First-principles data

orthorhombic Cd2ZnTe2Se in Imm2 by r²SCAN+rVV10 => unit cell volume (12 atoms) 361.4 Å³
rhombohedral WSSe in R3m by optB88-vdW => unit cell volume (hexagonal axes, 9 atoms) 179.1 Å³, volume per atom 19.90 Å³
Hf2Ga2N in P-1 by r2SCAN => cell volume V (Z = 8) 628.4 Å³, volume per atom 15.71 Å³
BaNiS3 in P63/mmc by HSE06 => unit-cell volume 216.8 Å³, number of atoms in the cell 10, volume per atom 21.68 Å³
TiRhCu4 in F-43m by r²SCAN+rVV10 => volume of the unit cell 296.6 Å³, number of formula units Z 4
Fe7RhNi2 in P3m1 by PET-OMat-S (machine-learned potential) => unit-cell volume (Z = 1) 110.5 Å³
tetragonal BaSr2Ti3O9 in P4/mmm by rigid-ion Morse (force field) => unit-cell volume 184.9 Å³, number of formula units Z 1, volume per atom 12.32 Å³
triclinic C4H14F2N2O10P2U2 in P-1 by r²SCAN+rVV10 => unit-cell volume (36 atoms) 363.6 Å³
orthorhombic Sr2Ni3 in Immm by PBEsol => conventional cell volume 194.7 Å³, number of formula units Z 2
AgNb2S4 in P3m1 by r²SCAN+rVV10 => volume of the unit cell (Z = 1) 131.6 Å³, volume per atom 18.80 Å³
tetragonal LaRh2Si2P in I4/mmm by r²SCAN+SOC => unit cell volume 230.2 Å³, number of atoms in the cell 12
rhombohedral InGaPSb in R3m by MACE-MPA-0 (machine-learned potential) => cell volume (hexagonal axes) 336.0 Å³, number of formula units Z 3